Reported measurements

I (mean over the temperature range, 282 to 371 K) | experimental | heat capacity 3.45 k_B per atom
I | experimental | heat capacity 3.44 k_B per atom
I (mean value, about room temperature to 100 C) | experimental | heat capacity 3.45 k_B per atom
I (orthorhombic, 293 K) | experimental | heat capacity 3.32 k_B per atom